{"compound": "Zn₂Fe₃VO₈", "space_group": "C2/m, #12", "method": "r²SCAN+U", "electron effective mass along b [m0]": 1.2, "electron effective mass along [100] [m0]": 3.2}
{"compound": "MgFeF₆", "space_group": "P1̄, #2", "method": "r²SCAN+U", "rms displacement of F along the a axis at 298 K [angstrom]": 0.118, "b-axis RMS displacement of F at 298 K [angstrom]": 0.123, "rms vibrational amplitude of fluorine in the c direction at 298 K [angstrom]": 0.120}
{"compound": "SrCaSe2", "space_group": "R-3m", "system": "(10-14) surface, ending in SrCaSe2 over SrCaSe2, from the bulk band edges", "method": "hybrid DFT (HSE06)", "valence band maximum below the vacuum level [eV]": 5.10}
{"compound": "MgZn3O4", "space_group": "Cm", "system": "Li on Mg's site", "method": "r²SCAN with HSE06 band edges", "remark": "further charges may be stable", "ε(0/-) − Ev [eV]": 0.69, "Ec − ε(0/-) [eV]": 2.39}